Computed values

- HfZrPt (Fmmm): r²SCAN Hf 5d partial density of states at the Fermi level per eV per Hf atom 0.95, Zr 4d partial density of states at the Fermi level per eV per Zr atom 1.04, Pt 5d partial density of states at the Fermi level per eV per Pt atom 0.17
- tetragonal HfBa2Te2S2 (I4/mmm, No. 139), free carriers (electrons): HSE06 + SOC Seebeck coefficient at 600 K and a carrier concentration of 1e+18 cm⁻³ -485 μV/K, Seebeck coefficient at 600 K and a carrier concentration of 1e+19 cm⁻³ -306 μV/K, Seebeck coefficient at 600 K and a carrier concentration of 1e+20 cm⁻³ -114 μV/K
- orthorhombic SnSrS2 (Amm2, No. 38): TASK me* 0.19 m0
- orthorhombic V3MgO7 (Pnma, No. 62): r2SCAN+U elastic modulus c44 31.9 GPa, elastic modulus c55 31.0 GPa, elastic modulus c66 22.0 GPa